Calculated properties

[r2SCAN] Fe3Rh (P4/mmm), (221) surface: surface energy = 2.6 J/m2